* interface of In0.8125Ga0.1875As with Al0.625Ga0.375As0.5625Sb0.4375 grown on InP(001): HSE06 with spin–orbit coupling conduction-band edge of Al0.625Ga0.375As0.5625Sb0.4375 above that of In0.8125Ga0.1875As 1.12 eV, valence-band edge of In0.8125Ga0.1875As above that of Al0.625Ga0.375As0.5625Sb0.4375 0.000391 eV, calculated band gap Eg of In0.8125Ga0.1875As 0.421 eV, calculated band gap Eg of Al0.625Ga0.375As0.5625Sb0.4375 1.54 eV
* Na3AuO (Pm-3m, cubic): r²SCAN me* 0.29 m0
* Mg2PdZn6 (C2/m, monoclinic): r²SCAN C11 135 GPa, C12 57.5 GPa, C13 47.1 GPa, C22 124 GPa, C23 58.8 GPa, C33 141 GPa
* AlAs0.9375Sb0.0625/GaAs0.8125Sb0.1875 on GaAs(001): HSE06 with spin–orbit coupling conduction-band edge of GaAs0.8125Sb0.1875 above that of AlAs0.9375Sb0.0625 -0.055 eV, valence-band edge of AlAs0.9375Sb0.0625 above that of GaAs0.8125Sb0.1875 -0.734 eV, calculated band gap Eg of AlAs0.9375Sb0.0625 1.778 eV, calculated band gap Eg of GaAs0.8125Sb0.1875 0.989 eV
* Cs2Ni3S4 (P63/mmc), O on S's site, site 4e at 0 0 0.15: r2SCAN+rVV10 with HSE06 band edges E(0/+1) - E_VBM 0.10 eV, E_CBM - E(0/+1) 2.28 eV
* PbMnF6 (R-3, rhombohedral): MACE-MPA-0 (machine-learned potential) cell volume per atom 15.6 A^3/atom
* Zr2Pd2InBi (I-42d, tetragonal): r2SCAN shifted to the HSE06 gap with spin–orbit coupling calculated E_onset − Eg 0.31 eV, E_onset (direct absorption, α = 10/μm) 1.33 eV, direct absorption coefficient at 589 nm 53 per μm, ideal solar cell efficiency η (thickness L = 0.5 μm, direct absorption) 14.0 %
* churchite-(Y) (YPO4·2H2O): r2SCAN+rVV10 C44 25.4 GPa, C55 40.8 GPa, C66 17.3 GPa, C15 -16.7 GPa, C25 -11.2 GPa, C35 -19.5 GPa